{"formula": "CuPt-type In0.5Al0.5P", "xc": "PET-MAD-S 1.6 (machine-learned potential)", "unit cell volume (hexagonal axes, 12 atoms) [Å³]": 276.4}